Simulation summary

* Tl6SeSF2 [P1]: r²SCAN+rVV10 energy above hull 44 meV/atom, cohesive energy 3.13 eV/atom, density 8.55 g/cm³, formation energy with spin-orbit coupling -0.889 eV/atom
* BaSn3 [I4/mmm]: DFT-r2SCAN formation energy -0.48 eV/atom [expt.: BaSn3 (P63/mmc): formation enthalpy = -46.5 kcal/mol (298 K)]
* Mn2As2O7 [C2]: DFT-r2SCAN density 4.45 g/cm³, energy above competing phases 30 meV/atom, cohesive energy 4.56 eV/atom
* BiS2 [P21], (101) surface, ending in S over Bi, from the bulk band edges: DFT-HSE06 surface ionization energy 5.63 eV
* InCeK2Br8 [P2/m]: DFT-HSE06 computed band gap 3.43 eV
* Zn2Rh5Cr [I4/mmm]: DFT-r2SCAN reflectance (450 nm) 69 %, reflectance (550 nm) 69 %, reflectance (633 nm) 69 %, reflectance (650 nm) 69 %
* Ti2Ta2GeSi [P4mm], keeping the Ta2V2GeSi lattice: DFT-PBEsol resistivity at 300 K 17.1 μΩ cm
* BeAg2GeSe4 [I-4], selenium vacancy (V(Se)), defect formation energy minimized over growth conditions: r²SCAN with HSE06 band edges formation energy with Fermi level at valence band top (charge +2) 0.98 eV, formation energy with Fermi level at valence band top (charge +1) 1.19 eV, formation energy with Fermi level at valence band top (charge 0) 1.58 eV, formation energy with Fermi level at valence band top (charge -1) 3.18 eV, formation energy with Fermi level at valence band top (charge -2) 4.51 eV
* InGa2B2Bi5 [R3m]: DFT-r2SCAN computed band gap 0.00 eV
* CoGe2 [Cmce]: DFT-r2SCAN lowest optical phonon at the zone centre (negative if imaginary) 117.2 cm⁻¹
* MnWB [P4/mbm]: MACE-MPA-0 (machine-learned potential) volume 10.6 Å³/atom
* RbK3Na2Bi2 [P3m1]: r²SCAN+rVV10 electron density of states mass 0.10 m_e, effective density of conduction states at 300 K 8.4e+17 per cm³, distance to the next conduction band 1.74 eV, hole mass 1.9 m_e, hole density of states mass 3.0 m_e, effective density of valence states at 300 K 1.3e+20 per cm³